compound & space group & case & theory & calculated energy band gap [eV] \\
\hline
H2HgNCl & Pmma & +1% uniaxial strain along [010] & HSE06+D3 & 3.85 \\